At the r2SCAN+rVV10 level, V₃Te₄Se₂ (#12) shows a net spin moment with SOC of 4.64 μB per formula unit.
At the DFT (r2SCAN) level, Ce5Gd2O13 (R3m) shows a hole eff. mass (ab plane) of 14 m₀.
At the DFT (r2SCAN) level, V_Se× in InAsSe (#62) shows a vacancy-induced change in total magnetic moment of 0.00 μB.
At the r2SCAN+rVV10 level, PtN2Se2 (C2/m) shows a convex hull distance ΔE_hull of 23 meV per atom, a cohesive energy (E_coh) of 4.48 eV atom⁻¹, a ρ_calc of 5.76 g/cm3 and an E_form (SOC) of -0.256 eV atom⁻¹.
At the HSE06+D3 level, a sheet of ZrTeSe4 (C2/m) (2 layers) shows an average nearest-neighbor distance of 2.707 angstrom, a thickness between the outermost atoms of 9.456 angstrom and an average interlayer distance d of 6.288 angstrom.
According to DFT (r2SCAN), TaZn (#123) has an elastic constant C11 of 185 GPa, an elastic constant C12 of 155 GPa, an elastic constant C13 of 128 GPa, an elastic constant C33 of 227 GPa, an elastic constant C44 of 88.0 GPa and an elastic constant C66 of 100 GPa.
At the r2SCAN+rVV10 level, C₈H₂₄O₄P₂S (#137) shows a ⟨q_Bader⟩(C) of -0.78 e, a ⟨q_Bader⟩(H) of 0.09 e, a ⟨q_Bader⟩(P) of 2.86 e, a ⟨q_Bader⟩(O) of -1.44 e and a ⟨q_Bader⟩(S) of 4.00 e.
According to DFT (r2SCAN), Pd9Cu2Zn (P4/mmm) has a reflectivity (450 nm) of 64 %, a reflectivity (550 nm) of 66 %, a reflectivity (633 nm) of 69 % and a reflectivity (650 nm) of 69 %.
At the DFT (r2SCAN) level, TiRh₄Al₅ (#123) shows a compression modulus of 180 GPa.
According to DFT (r2SCAN), SrNi₄P₃ (#123) has a volume-normalised absorption cross-section of a small spherical particle in water over 400–700 nm of 31 μm²/μm³ and a volume-normalised absorption cross-section of a small spherical particle in water over 700–1350 nm of 6.4 μm²/μm³.
According to HSE06 with spin–orbit coupling, electrons as charge carriers in LaTa₃O₉ (#12) has a Seebeck coefficient (1e+18 cm⁻³ doping, 300 K) of -484 uV/K, a Seebeck coefficient (1e+19 cm⁻³ doping, 300 K) of -290 uV/K, a Seebeck coefficient (1e+20 cm⁻³ doping, 300 K) of -127 uV/K and a Seebeck coefficient (1e+21 cm⁻³ doping, 300 K) of -24 uV/K.
At the PBEsol with spin–orbit coupling level, CaMg₂Au (#63) shows a temperature coefficient of resistivity at 300 K of 0.36 % per K, a ρ(77 K) of 2.6 uOhm cm, a lowest 8 nm nanowire resistivity among the three axes at 300 K of 24 uOhm cm, a current-weighted average electron MFP ⟨ℓ⟩ at 300 K of 12 nm, a Drude relaxation time at 300 K of 18 fs and a κ_e (Wiedemann–Franz, 300 K) of 47 W m⁻¹ K⁻¹.
According to DFT (r2SCAN), lithium selenoindate (#166) has an electron effective mass m* of 0.39 m₀.
At the DFT (r2SCAN) level, Nb₂Ru₅GaSi₂ (#127) shows a real permittivity ε′ at 633 nm of 7.1 and an imaginary dielectric function ε_2(633 nm) of 25.
According to DFT-PBEsol, a 2D form of Au₃Ga₃Se₄Te₂ has an E_form of -0.16 eV atom⁻¹.
According to hybrid DFT (HSE06), Pt_La in melt-quenched amorphous La–O (40 at.% La and 60 at.% O) (mean over sites) (remark: this method failed its lab check; a learned potential made the glass) has an effective correlation energy U for charge state 0 of -0.04 eV, an effective correlation energy U for charge state -1 of 1.47 eV and an effective correlation energy U for charge state -2 of -0.82 eV.